{"formula": "MgMnF6", "sg": "R-3", "case": "gap: G0W0, wavelength: 248, period: 100, width: 30, height: 150", "xc": "Meep, on r2SCAN+U with the gap of VASP's G₀W₀@r2SCAN", "WGP extinction ratio at 248 nm [dB]": 0.0, "transmittance of the wire-grid polariser at a wavelength of 248 nm [%]": 99}
{"formula": "MnPt5", "sg": "Cmmm", "xc": "Meep, on r2SCAN", "WGP extinction ratio at 248 nm [dB]": 19.0, "transmittance of the wire-grid polariser at a wavelength of 248 nm [%]": 45}
{"formula": "LiYSn", "sg": "P-62m", "xc": "Meep, on r2SCAN", "WGP extinction ratio at 248 nm [dB]": 23.5, "transmittance of the wire-grid polariser at a wavelength of 248 nm [%]": 44}
{"formula": "NiTa2O6", "sg": "P42/mnm", "xc": "Meep, on r2SCAN with the gap of HSE06", "WGP extinction ratio at 248 nm [dB]": 7.9, "transmittance of the wire-grid polariser at a wavelength of 248 nm [%]": 75}